First-principles data

Q: What does r²SCAN give for the 119Sn Mössbauer spectrum of CaScAgSn (F-43m)?
A: The Sn Mössbauer isomer shift with respect to CaSnO$_3$ or SnO$_2$ is 1.89 mm/s and the Sn quadrupole splitting is 0.00 mm/s.

Task: estimate the r²SCAN result for La8CuAu2 (C2/m).
Answer: reflectivity at 450 nm 63 %, reflectivity at 550 nm 67 %, reflectivity at 633 nm 68 % and reflectivity at 650 nm 68 %

Task: estimate the PBEsol result for Pb3ZnS3Se (P3m1).
Answer: mean atomic volume 30 Å³/atom

Task: estimate the r2SCAN+rVV10 result for stannite CdAg$_2$GeSe$_4$.
Answer: valence-band hole effective mass within the ab plane 0.72 m_e and hole effective mass along [001] 0.68 m_e

Task: estimate the r²SCAN result for MgHgSeTe (Pmn2$_1$).
Answer: lattice constant a 4.449 Å, length of lattice vector b 8.863 Å, unit cell dimension c 6.240 Å, mass per unit volume 5.823 g cm⁻³ and average nearest-neighbor distance ⟨d$_{NN}$⟩ 2.673 Å

Task: estimate the r2SCAN+rVV10 result for I4/mmm ZrH2(101) on Fm-3m LiF(100) (remark: this method failed a lab check: work of separation).
Answer: separation work 0.446 J m⁻²

Q: What does r²SCAN give for a (101)-oriented surface of CuBaSF (P4/nmm) (S termination above CuF)?
A: The displacement of surface sulfur atoms away from the middle of the slab is -0.18 Å.

Q: What does strained cells' stresses (r2SCAN+rVV10) give for Ca3Ga2P4 (C2/c)?
A: The longitudinal elastic constant supplied to AMSET is 113 GPa.

Q: What does HSE06 give for RuCs$_2$H$_8$ (C2/c)?
A: The calculated electronic band gap is 4.2 eV.

Q: What does r²SCAN give for GaVFe$_2$ (Fm$\bar{3}$m)?
A: The upper limit of the phonon spectrum is 301 cm-1, the average phonon frequency is 215 cm-1, the Debye temp. (from avg. phonon frequency) is 413 K, the largest phonon DOS gap is 0 cm-1, the zero-point vibrational energy is 40.0 meV/atom and the specific heat c$_v$ at 298 K is 0.391 kJ/(kg K).

Q: What does r2SCAN+DMFT at 600 K with a fixed double counting, paramagnetic give for Ni$_2$Cu$_2$KS$_3$ (Pmm2) (double counting: fixed, bands: r2scan, kelvin: 600)?
A: The PM-state E$_{gap}$ (DMFT) is 0.0 eV, the largest long-time local moment (z component, paramagnetic DMFT) is 0.42 Bohr magnetons and the maximum root-mean-square z component of the instantaneous local moment in DMFT is 1.03 Bohr magnetons.

Task: estimate the r²SCAN result for Ti$_3$PbO$_7$ (P2$_1$/m).
Answer: ε$_{STH}$ − ε$_{VBM}$ 1.20 eV and self-trapped hole (STH) binding energy 0.409 eV

Task: estimate the r2SCAN + spin-orbit coupling result for n-type conduction in SnY$_2$F$_8$ (C2/m).
Answer: thermopower at 900 K for a doping level of 1e+18 cm⁻³ -705 μV/K, thermopower at 900 K for a doping level of 1e+19 cm⁻³ -507 μV/K, thermopower at 900 K for a doping level of 1e+20 cm⁻³ -313 μV/K and thermopower at 900 K for a doping level of 1e+21 cm⁻³ -145 μV/K

Task: estimate the r²SCAN result for Ni$_3$Y$_4$C$_5$ (C2/m).
Answer: elastic constant C$_{46}$ -7.9 GPa

Q: What does r2SCAN+rVV10 give for a C49 ZrSi$_2$ (010)/cubic CdSe (110) stack?
A: The closest atomic contact across the interface is 2.62 Å and the interfacial dipole energy is -1.26 eV.

Q: What does PBEsol give for VP (P-6m2)?
A: The ρ(300 K) is 23 uOhm cm.

Q: What does HSE06 give for PbFeMn$_2$ (P4/mmm) (remark: doubtful)?
A: The min. optical phonon freq. at Γ (imag. as negative) is 91.30 cm-1.

Q: What does r2SCAN + spin-orbit coupling give for SnHgCu$_2$TeSe$_3$ (Cm) (remark: The undoped crystal's own electrons and holes change the coefficient by 10 μV/K or more up to 10²⁰ per cm³ at 300 K, up to 10²⁰ at 600 K and up to 10²⁰ at 900 K, and the second set's often at heavier doping and lower temperature too. Those values, of which some even have their sign reversed, hang on the overlap, and on giving electrons and holes the same relaxation time. r2SCAN can close a real gap)?
A: The S (undoped, 300 K) is -24 μV/K, the S (undoped, 600 K) is -41 μV/K and the S (undoped, 900 K) is -45 μV/K.

Task: estimate the r²SCAN result for MnMgB$_4$ (Pbam).
Answer: mean atomic volume 9 Å³/atom

Task: estimate the r²SCAN result for Pd$_9$MnSc$_2$ (P4/mmm).
Answer: log-log slope of magnetic moment versus volume 0.15 and bulk modulus 158 GPa

Q: What does r2SCAN+D3(BJ) give for C$_4$H$_{10}$NO$_5$Re (Pca2$_1$) (at 1.5 GPa)?
A: The calculated electronic band gap is 4.1 eV.

Q: What does r2SCAN+rVV10 shifted to the HSE06 gap give for TlS3Br (P-1)?
A: The calculated onset–gap separation (E$_{onset}$ − E$_{gap}$) is 0.34 eV, the absorption threshold for vertical transitions at α = 10 μm⁻¹ is 3.25 eV, the direct absorption coefficient at 589 nm is 0.00 per μm and the ideal solar conversion efficiency of a 0.5 micron thick PV cell without phonon-assisted absorption is 8.1 %.

Task: estimate the r²SCAN result for Au$_4$Pd$_2$Ba$_3$ (C2/m).
Answer: reflectivity at 450 nm 40 %, reflectivity at 550 nm 37 %, reflectivity at 633 nm 41 % and reflectivity at 650 nm 41 %

Task: estimate the r²SCAN result for OsRbF$_6$ (R$\bar{3}$).
Answer: size of the spin moment per osmium atom with spin-orbit interaction included 1.37 Bohr magnetons